First-principles data

crystal; symmetry; functional; remark; result
Ru3SrO9; P21/m; r2SCAN meta-GGA; may be too low, without LO-TO splitting; maximum phonon wavenumber 727 1/cm
MoGdO4F; P21/c; r2SCAN meta-GGA; -; "maximum phonon wavenumber 988 1/cm; average phonon wavenumber 351 1/cm; Debye temperature from the first moment of the phonon density of states 674 K; max. phononic bandgap width 255 1/cm; zero-point vibrational energy 65.3 meV per atom; specific heat at constant volume at 298 K 0.400 kJ/(kg K)"